{"compound": "Zn₈Ge₃SiO₁₆", "space_group": "P-4m2, #115", "method": "DFT-r2SCAN", "volume of the unit cell [Å³]": 284.2, "number of formula units Z": 1, "volume per atom [Å³]": 10.15}
{"compound": "Ti₆Nb₂MoNi₃", "space_group": "Cmmm, #65", "method": "vdW-DF3-opt1", "volume of the unit cell [Å³]": 353.2, "number of atoms in the cell": 24}
{"compound": "Zn(OH)₂·3H₂O", "space_group": "P1, #1", "method": "r2SCAN+rVV10", "volume of the unit cell (14 atoms) [Å³]": 100.5}
{"compound": "AlPOTe₂Se", "space_group": "P1, #1", "method": "DFT-r2SCAN", "volume of the unit cell (Z = 1) [Å³]": 168.5}
{"compound": "NbSTe", "space_group": "F-43m, #216", "method": "DFT-PBE", "volume of the unit cell [Å³]": 1209, "number of formula units Z": 16}
{"compound": "Sn2PtSe6", "space_group": "P-3m1", "method": "DFT (LDA)", "remark": "doubtful: it relaxed to a cell whose proportions differ from the given one's by over 8%", "volume of the unit cell [Å³]": 203.1, "number of formula units Z": 1}
{"compound": "WMo2Tc3Al", "space_group": "P4/mmm", "method": "DFT-r2SCAN", "volume of the unit cell [Å³]": 208.0, "number of atoms in the cell": 14}
{"compound": "Ca₃Ag₃P₂Sb", "space_group": "P-6, #174", "method": "r2SCAN+D3(BJ)", "volume of the unit cell (Z = 1) [Å³]": 190.0}
{"compound": "Cs2ZrBr2F4", "space_group": "I4/mmm", "method": "r2SCAN+rVV10", "volume of the unit cell [Å³]": 460.6, "number of formula units Z": 2}
{"compound": "Fe₂PdBr₆Cl₂", "space_group": "P-3, #147", "method": "r2SCAN+U+rVV10", "volume of the unit cell (11 atoms) [Å³]": 331.0}
{"compound": "Ba₂SnSb₃", "space_group": "Pm, #6", "method": "r2SCAN+rVV10", "volume of the unit cell [Å³]": 211.0, "number of formula units Z": 1}
{"compound": "TaTe2", "space_group": "P63/mmc", "method": "PBE+D3(BJ)", "volume of the unit cell (6 atoms) [Å³]": 154.7}
{"compound": "NbRu₂", "space_group": "P-6m2, #187", "method": "DFT-r2SCAN", "volume of the unit cell (6 atoms) [Å³]": 89.56, "volume per atom [Å³]": 14.93}
{"compound": "YGa₂Al₃N₆", "space_group": "P3m1, #156", "method": "PW91", "volume of the unit cell (12 atoms) [Å³]": 147.2}
{"compound": "Al5PAs3Sb", "space_group": "R3m", "method": "DFT-PBE", "volume of the unit cell (hexagonal axes) [Å³]": 726.9, "number of atoms in the cell": 30}
{"compound": "Ta₂NbHfO₈", "space_group": "Pmmm, #47", "method": "DFT-r2SCAN", "volume of the unit cell (Z = 1) [Å³]": 144.0}
{"compound": "Co4PtNi", "space_group": "Pmm2", "method": "SevenNet-0 (machine-learned potential)", "volume of the unit cell [Å³]": 70.24, "number of formula units Z": 1}
{"compound": "magnesium hexafluorotitanate", "space_group": "R-3, #148", "method": "PET-MAD-S 1.6 (machine-learned potential)", "volume of the unit cell (hexagonal axes, Z = 3) [Å³]": 340.8}
{"compound": "B₆Sb", "space_group": "R-3m, #166", "method": "DFT-PBE", "volume of the unit cell (hexagonal axes) [Å³]": 436.5, "number of formula units Z": 6}
{"compound": "Co₂IO₆", "space_group": "P2/m, #10", "method": "r2SCAN+U", "volume of the unit cell [Å³]": 206.1, "number of formula units Z": 2}
{"compound": "Al4PAs3", "space_group": "Pmm2", "method": "DFT-r2SCAN", "volume of the unit cell (8 atoms) [Å³]": 178.2}
{"compound": "BaCaNb₂O₆", "space_group": "P4/mmm, #123", "method": "DFT-r2SCAN", "volume of the unit cell [Å³]": 132.7, "number of formula units Z": 1}
{"compound": "In₅Al₃P₅As₃", "space_group": "P3m1, #156", "method": "DFT (LDA)", "volume of the unit cell [Å³]": 382.3, "number of formula units Z": 1}
{"compound": "K₃Cu₂AgC₆", "space_group": "C2/m, #12", "method": "DFT-PBEsol", "remark": "doubtful: it relaxed to a cell whose proportions differ from the given one's by over 8%", "volume of the unit cell [Å³]": 538.3, "number of atoms in the cell": 24}